Computed values

r²SCAN predicts that BiZr₃ (space group P2₁/m) has an elastic constant (C46) of -4.0 GPa.